Simulation summary

| compound | symmetry | method | result |
|---|---|---|---|
| Se1 Te1 Y2 | R3m, #160 | r2SCAN+rVV10 | plasmonic quality −ε1/ε2 at 633 nm 0.75; sunlight absorbed by an opaque piece 51 %; daylight through a 10 nm film 60 %; width of hyperbolic range 0.00 eV; mean interband ε2 from 800 to 2500 nm 34 |
| Pd1 S4 Ti2 | Fd-3m, #227 | r2SCAN meta-GGA | plasmonic quality −ε1/ε2 at 633 nm 0.13; sunlight absorbed by an opaque piece 53 %; daylight through a 10 nm film 38 %; mean interband ε2 from 800 to 2500 nm 22 |